rhombohedral Rb2Pt(IO3)6 [R-3, no. 148] by HSE06 => calculated Eg 4.1 eV
trigonal Zr2S3Te [P3m1, no. 156] by r2SCAN+rVV10 => volume per atom 25 Å3/atom
orthorhombic Al2SnO5 [Cmcm, no. 63] by r2SCAN => formation energy from the elements -2.7 eV per atom
orthorhombic SrFe3(PO4)3 [Imma, no. 74], calculated at 600 K by r2SCAN+U => median free path ℓ of the phonons that carry heat 12 nm, median group velocity vg of the heat carriers 3.2 km/s, median relaxation time of heat-carrying phonons 3.1 ps
YScNi2B2C2 [P4mm] by r2SCAN => average Bader volume of Y 12.6 Å³, average Bader volume of Sc 10.0 Å³, average Bader volume of Ni 11.8 Å³, average Bader volume of B 6.4 Å³, average Bader volume of C 15.9 Å³
orthorhombic Hf2B3 [Cmcm, no. 63] by r2SCAN => imaginary dielectric function ε2 (interband only) at 3 eV 15, imaginary dielectric function ε2 (interband only) at 5 eV 9.2
monoclinic Cd4Zn2S3Te3 [Cm, no. 8] by HSE06 => lattice constant a 22.78 Å, lattice parameter b 4.254 Å, cell length c 6.926 Å, ρ 5.243 g/cm³, mean NN distance 2.545 Å, β (conventional cell) 90.12 degrees
tetragonal LaScPd6 [P4/mmm, no. 123], point defect In_Pd (next to 8 Pd and 4 Sc), sublattice concentration 1/24 by optB88-vdW => electronic density of states near the Fermi level (within about 0.4 eV) 0.230 states/eV per atom
orthorhombic In4S3 [Pnnm, no. 58] by r2SCAN+rVV10 shifted to the HSE06 gap => na(589 nm) 3.95, refractive index along the b axis at 589 nm 4.11, index of refraction along c at a wavelength of 589 nm 3.45
monoclinic Si3C [C2/m, no. 12], (001) in-plane biaxial strain of +0.75% by Tersoff (force field) => minimum optical phonon frequency ω_min at the Γ point (imaginary modes negative) 149.6 cm⁻¹
wurtzite AlN [P63mc], Ca on Al's site next to Y on Al's site by PBE0 => binding energy of the complex for Ca_Al (q = +1) + Y_Al (q = 0) → (Ca_Al-Y_Al) (q = +1) (positive = bound) 0.03 eV, binding energy of the complex for Ca_Al (q = 0) + Y_Al (q = 0) → (Ca_Al-Y_Al) (q = 0) (positive = bound) -0.05 eV, binding energy of the complex for Ca_Al (q = -1) + Y_Al (q = 0) → (Ca_Al-Y_Al) (q = -1) (positive = bound) -0.10 eV
hexagonal CaZn2Al3 [P6/mmm, no. 191] by r2SCAN => calcium electric field gradient (Vzz) 0.71 ×10²¹ V/m², Ca-site field-gradient asymmetry parameter 0.00, unsigned quadrupole coupling constant (QCC) of Ca 0.702 MHz, highest ν_NQR(Ca) 0.150 MHz, zinc electric field gradient (Vzz) -4.12 ×10²¹ V/m², Zn-site field-gradient asymmetry parameter 0.00
rhombohedral Cs3Ga3Sb2AsH3 [R3, no. 146] by MS1 => electron effective mass 0.07 mₑ
hexagonal Mg3Pd2AgIn3 [P-62m, no. 189] by r2SCAN => unsigned quadrupole coupling constant (QCC) of In 196 MHz, highest ν_NQR(In) 32.6 MHz
monoclinic Rh3Te4 (100) surface [C2/m, no. 12], outermost layer Rh, subsurface Te by r2SCAN => work function φ 4.6 eV
monoclinic Au3Ga2Te4 [C2/c, no. 15] by HSE06 => calculated band gap in the presence of spin-orbit coupling 0.00 eV
full-Heusler YPd2Bi by HSE06+SOC => ratio of electrical conductivity to relaxation time at room temperature without doping 120 ×10¹⁸ per Ω m s, ratio of electrical conductivity to relaxation time at 600 K without doping 130 ×10¹⁸ per Ω m s, ratio of electrical conductivity to relaxation time at 900 K without doping 150 ×10¹⁸ per Ω m s
orthorhombic MgPdAl2 [Pnma, no. 62] by r2SCAN => first-neighbor distance r(Pd–Al) 2.53 Å, first-neighbor distance r(Mg–Pd) 2.67 Å
trigonal CsTlTe [P3m1, no. 156], point defect Hg_Tl, sublattice concentration 1/9 by LDA (remark: doubtful: it includes the strain energy of another functional's geometry) => substitution energy 0.5 eV
cubic Ca2InAl [Fm-3m, no. 225] by r2SCAN => average Bader charge of Ca 1.29 e, average Bader charge of In -1.34 e, average Bader charge of Al -1.24 e
Y2RhAl4Ge2 [I4/mmm] by r2SCAN => first-neighbor distance r(Rh–Al) 2.48 Å, first-neighbor distance r(Al–Ge) 2.80 Å, first-neighbor distance r(Y–Ge) 2.97 Å
P-4m2 InGaAs2(100) [zincblende (110)] on P2/c ZnWO4(110) by r2SCAN+rVV10 => work per unit area to separate the interface into two free surfaces 0.674 J/m², smallest cross-interface atomic separation 1.85 Å, interface dipole potential -1.13 eV
SrBiO2Cl [Cmcm] by r2SCAN => clamped-ion dielectric permittivity ε(∞) 3.88, ionic dielectric constant 10.0, index of refraction 1.97, n_max − n_min 0.167, reflectivity below the band gap 0.106, electronic dipole polarizability 11.7 Å³ per formula unit
hexagonal Co3TeO8 [P6_3mc, no. 186] by r2SCAN+U => slope of Eg versus pressure -21.6 meV/GPa, calculated ∂Eg/∂(ln V) 3.24 eV, calculated volume deformation potential of the minimum direct band gap 0.64 eV, d ln M/d ln V 2.06, hydrostatic bulk modulus 150 GPa